Simulation summary

tetragonal MnFe₂ZnC in P4/mmm, tetragonal by r²SCAN -> principal component of the electric field gradient at the manganese site -9.63 ×10²¹ V/m², Mn-site field-gradient asymmetry parameter 0.07, absolute value of the nuclear quadrupole coupling constant of manganese 76.9 MHz, highest Mn NQR frequency 23.0 MHz, principal component of the electric field gradient at the iron site -9.41 ×10²¹ V/m², Fe-site field-gradient asymmetry parameter 0.08
cubic LiZrRhGe in F4̄3m, cubic by DD-RSH-CAM -> computed band gap Eg 1.88 eV
triclinic MgCO₃·5H₂O in P1̄, triclinic by r2SCAN+rVV10 -> incompressibility 26 GPa
monoclinic ordered Sc₀.₁₂₅Al₀.₈₇₅N in Cm, monoclinic, point defect V_N, 2a (0.76, 0, 0.65), allowed μi giving the lowest defect ΔHf by r2SCAN with HSE06 band edges (remark: further charges may be stable) -> charge-state +3 formation energy (EF at the VB maximum) -3.81 eV, charge-state +2 formation energy (EF at the VB maximum) -2.97 eV, charge-state +1 formation energy (EF at the VB maximum) -1.48 eV, charge-state 0 formation energy (EF at the VB maximum) 2.16 eV, charge-state -1 formation energy (EF at the VB maximum) 6.47 eV, charge-state -2 formation energy (EF at the VB maximum) 11.66 eV
triclinic CsIBr₆ in P1̄, triclinic, relaxed from P1̄ by r²SCAN -> volume 40.2 A^3/atom
Ho2Zn(SO4)2(TeO3)2 in P-1, (011) surface, ending in O over half a plane of S2O2, O, O and Ho, from the bulk band edges by HSE06 (remark: 4f levels left out) -> surface electron affinity χ 4.71 eV
rhombohedral KIn₂PuCl₆ in R3, rhombohedral by HSE06 -> computed band gap Eg 3.47 eV
tetragonal SrRuPdAs₂ in I4̄m2, tetragonal by r²SCAN -> ruthenium site moment 0.08 μB
monoclinic InAsSe₃ in C2/m, monoclinic, hole carriers by r2SCAN + SOC (remark: The undoped crystal's own electrons and holes change the coefficient by 10 μV/K or more up to 10¹⁹ per cm³ at 600 K and up to 10²⁰ at 900 K, and the second set's often at heavier doping and lower temperature too. Those values, of which some even have their sign reversed, hang on the gap, and on giving electrons and holes the same relaxation time. r2SCAN usually makes a gap too narrow. HSE06 gives these bands a gap of 0.87 eV) -> Seebeck coefficient α for a doping density of 1e+19/cm³ at 600 K 383 μV K⁻¹, Seebeck coefficient α for a doping density of 1e+20/cm³ at 600 K 250 μV K⁻¹
tetragonal Sr₂PdCd in P4/mmm, tetragonal by PBEsol (remark: without LO-TO splitting) -> highest-frequency Γ mode without LO–TO splitting 137 cm^-1
triclinic RbCuAuCl₆ in P1, triclinic by r2SCAN+rVV10 shifted to the HSE06 gap -> computed excess of the optical onset over the energy gap 0.03 eV, direct-transition absorption onset at α = 10 × 10⁴ cm⁻¹ 2.83 eV, direct contribution to the absorption coefficient at 589 nm 0.00 per μm, maximum theoretical PV efficiency for a 0.5-micrometer-thick absorber (direct absorption only) 9.2 %
orthorhombic ScTaC in Pmmn, orthorhombic by r²SCAN -> real permittivity ε′ at 633 nm -2.2, imaginary permittivity ε″ at 633 nm 16
tetragonal TiIr₄Al₃ in I4/mmm, tetragonal by r²SCAN -> stiffness coefficient c11 395 GPa, stiffness coefficient c12 174 GPa, stiffness coefficient c13 195 GPa, stiffness coefficient c33 330 GPa, stiffness coefficient c44 131 GPa, stiffness coefficient c66 183 GPa
Y4CuIn in P21/m by r²SCAN -> number of electrons in occupied 4d states per Y atom 2.1, normalized first moment of the occupied Y 4d projected density of states about EF -1.33 eV, number of electrons in occupied 3d states per Cu atom 9.7, normalized first moment of the occupied Cu 3d projected density of states about EF -3.21 eV, number of electrons in occupied 5s states per In atom 1.2, normalized first moment of the occupied In 5s projected density of states about EF -5.68 eV
NaHSO4 in P21/c, holes by HSE06 + SOC (remark: The holes are so heavy that they may hop rather than move in bands, which the calculation assumes) -> Seebeck coefficient α for a doping density of 1e+18/cm³ at 600 K 834 μV K⁻¹, Seebeck coefficient α for a doping density of 1e+19/cm³ at 600 K 635 μV K⁻¹, Seebeck coefficient α for a doping density of 1e+20/cm³ at 600 K 436 μV K⁻¹, Seebeck coefficient α for a doping density of 1e+21/cm³ at 600 K 235 μV K⁻¹
Ba2MgAs2 in Cmc21 by r2SCAN+rVV10 -> cV(298 K) 0.267 kJ/(kg K)